When AgCdSbO4 [I-4] is calculated with GGA-PBEsol (remark: doubtful: two programs disagree under PBEsol), the volume of the unit cell (14 atoms) is 245.6 Å³. When BaTaP2 [R-3m] is calculated with PET-OMat-S (machine-learned potential), the volume of the unit cell (hexagonal axes) is 271.2 Å³ and the number of atoms in the cell is 12. We ran optPBE-vdW on Ti2NbGe2Si4 [C222] and found that its volume of the unit cell (18 atoms) is 274.0 Å³. When Ni2Te3O8 [C2/c] is calculated with r2SCAN+U, the volume of the unit cell is 740.0 Å³ and the number of atoms in the cell is 52. We ran SevenNet-l3i5 (machine-learned potential) on Hf3NbS8 [P-4m2] and found that its volume of the unit cell is 245.0 Å³ and its number of formula units Z is 1. We ran r2SCAN+rVV10 on Bi2NiSiS6 [P2_1/c] and found that its volume of the unit cell (Z = 4) is 880.8 Å³ and its volume per atom is 22.02 Å³. When Hg3Zn5Se8 [Pm] is calculated with GGA-PBE, the volume of the unit cell is 418.4 Å³ and the number of atoms in the cell is 16. We ran vdW-DF3-opt2 on antimony selenobromide [P3m1] and found that its volume of the unit cell (3 atoms) is 89.19 Å³ and its volume per atom is 29.73 Å³. We ran r²SCAN on TaAu3 [P-6m2] and found that its volume of the unit cell is 70.59 Å³, its number of formula units Z is 1 and its volume per atom is 17.65 Å³. When platinum diantimonide [Pnnm] is calculated with PET-OMAD-S (machine-learned potential), the volume of the unit cell is 140.6 Å³ and the number of formula units Z is 2. When CrCo4Al3 [P4/mmm] is calculated with MACE-MPA-0 (machine-learned potential), the volume of the unit cell is 92.52 Å³ and the number of atoms in the cell is 8. When LiScTe2 [P-3m1] is calculated with AM05, the volume of the unit cell is 101.0 Å³ and the number of atoms in the cell is 4.